Computed values

When trigonal MgCd5As2Cl6 (P-3m1, trigonal) is calculated with r2SCAN+rVV10, the energy above hull is 27 meV/atom, the cohesive energy is 2.72 eV/atom and the density is 4.36 g/cm³. We ran r²SCAN on Ni7Sn2GeAs2 (I4/mmm) and found that its highest NQR line (As) is 40.8 MHz. When tetragonal Hf3Rh2Pd (P4/mmm, tetragonal) is calculated with r²SCAN, the absorption of a small sphere in water (400 to 700 nm) is 26 μm²/μm³ and the absorption of a small sphere in water (700 to 1350 nm) is 5.1 μm²/μm³. When Ag5Zn4Ga (P4/mmm) is calculated with r²SCAN, the wavelength (dip in reflectance) is 470 nm and the reflectance (dip in reflectance) is 65 %. When CsTl2BrF2 (P21/m) is calculated with r2SCAN+rVV10, the field gradient Vzz (Cs) is -5.81 ×10²¹ V/m², the field gradient's asymmetry (Cs) is 0.72, the quadrupole coupling size (Cs) is 0.482 MHz, the highest NQR line (Cs) is 0.098 MHz, the field gradient Vzz (Br) is -4.31 ×10²¹ V/m² and the field gradient's asymmetry (Br) is 0.75. We ran r²SCAN on monoclinic Ac2AuP2O (C2/m, monoclinic) and found that its volume is 23.1 Å³ per atom. We ran r²SCAN on rhombohedral Zr6ON (R-3, rhombohedral) and found that its plasma energy (a) is 2.3 eV and its plasma energy (c) is 3.0 eV. When monoclinic AuSb2S2 (P21/m, monoclinic) is calculated with r2SCAN+rVV10, the shear modulus is 8.9 GPa, the Young's modulus is 23.4 GPa, the Poisson ratio is 0.31 and the density is 6.43 g/cm³. When tetragonal Hf8Pd3Cu (P4/mmm, tetragonal) is calculated with r²SCAN, the bulk modulus is 139 GPa. We ran r2SCAN+rVV10 on glassy 87SiO2–13CaO (mol%) (remark: a learned potential made the glass) and found that its density is 2.33 g/cm³. When Fe5Co2Pd2Ni (P4/mmm) is calculated with SevenNet-l3i5 (machine-learned potential), the elastic constant C44 is 84.74 GPa and the Poisson's ratio (Hill average) is 0.327. We ran r2SCAN+rVV10 with HSE06 band edges on AgGaSe2(101) (I-42d) on top of AgAlSe2(101) (I-42d) and found that its valence offset (film less substrate) is 0.311 eV and its conduction offset (film less substrate) is -0.613 eV.